At the r²SCAN with HSE06 band edges level, a N substitutional on Se in Zn3GaAlSe6 (space group R3) (Wyckoff 9b, (x, y, z) = (0.0, 0.34, 0.13)) (remark: further charges may be stable) shows a zero-phonon energy for electron capture at a centre of charge 0 of 2.08 eV, a Franck–Condon shift for electron capture at charge 0 of 0.49 eV, an average phonon energy for electron capture in charge state 0 of 23 meV, a lower-bound Huang-Rhys factor for capture of an electron by the defect with charge 0 of 21.6, a classical barrier for nonradiative electron capture in the 0 charge state of 1.29 eV and a luminescence peak if a centre of charge 0 captures an electron radiatively of 1.59 eV. According to r²SCAN with HSE06 band edges, a Cu substitutional on Nb in rhombohedral LN (space group R3c) (remark: further charges may be stable) has a zero-phonon energy for hole capture at a centre of charge -3 of 2.65 eV, a reorganization energy for hole capture by the q = -3 defect of 0.73 eV, an average phonon energy for hole capture in charge state -3 of 73 meV, a lower limit on the Huang–Rhys factor for hole capture by a center of charge -3 of 9.9, a classical energy barrier for hole capture by multiphonon emission at charge -3 of 1.27 eV and a luminescence peak if a centre of charge -3 captures a hole radiatively of 1.92 eV. According to r²SCAN+rVV10 with HSE06 band edges, Sc vacancy in ScSbTe3 (space group Pnma) has a zero-phonon energy for electron capture at a centre of charge +1 of 0.59 eV and a classical barrier for nonradiative electron capture in the +1 charge state of 0.01 eV. At the r²SCAN with HSE06 band edges level, a vacant O site in Na5Pr4Si4O16F (space group I-4) (Wyckoff position 8g (0.2, 0.77, 0.05)) (remark: further charges may be stable) shows a zero-phonon energy for hole capture at a centre of charge 0 of 3.49 eV, a reorganization energy for hole capture by the q = 0 defect of 1.33 eV, an average phonon energy for hole capture in charge state 0 of 67 meV, a lower limit on the Huang–Rhys factor for hole capture by a center of charge 0 of 20.0, a classical energy barrier for hole capture by multiphonon emission at charge 0 of 0.87 eV and a luminescence peak if a centre of charge 0 captures a hole radiatively of 2.15 eV.